Calculated properties

Calculations on AuSbTe2 (space group Cmmm, no. 65) with vdW-DF3-opt1 yield a unit cell volume of 214.1 Å³ and a number of atoms in the cell of 8.

With GGA-PBEsol, we obtain for ordered AlP0.5As0.5 (space group R3m, no. 160) a cell volume (hexagonal axes, 12 atoms) of 260.5 Å³.

With GGA-PBEsol, we obtain for Zn2La2SiGe (space group C2/m, no. 12) a cell volume of 528.4 Å³ and a number of formula units Z of 4.

Calculations on GaLiGe (space group P63mc, no. 186) with GGA-PBEsol yield a unit cell volume (Z = 2) of 103.2 Å³.

With SevenNet-l3i5 (machine-learned potential), we obtain for MnHfF6 (space group Fm-3m) a conventional cell volume (32 atoms) of 568.0 Å³.

Calculations on CuAgSrGeS4 (space group I-4, no. 82) with r²SCAN+rVV10 yield a volume of the conventional unit cell (Z = 2) of 335.2 Å³.

With r2SCAN meta-GGA, we obtain for CdMg6O7 (space group Immm, no. 71) a conventional cell volume (Z = 2) of 277.1 Å³.

Calculations on ReW3 (space group P2/m, no. 10) with PW91 yield a unit cell volume of 63.63 Å³ and a number of formula units Z of 1.

With GGA-PBEsol, we obtain for Na3Ca3P2Sb (space group P-62m) a unit-cell volume (Z = 1) of 216.5 Å³.

Calculations on Ti2CaSrO6 (space group I-42m, no. 121) with rigid-ion Morse (force field) yield a volume of the unit cell of 234.1 Å³, a number of atoms in the cell of 20 and a volume per atom of 11.70 Å³.

Calculations on RhAgP2S6 (space group P-31c, no. 163) with r²SCAN+rVV10 yield a volume of the conventional unit cell (20 atoms) of 402.8 Å³.

Calculations on AlFe2Ho (space group P63/mmc, no. 194) with r2SCAN meta-GGA yield a volume of the conventional unit cell of 388.6 Å³, a number of formula units Z of 6 and a volume per atom of 16.19 Å³.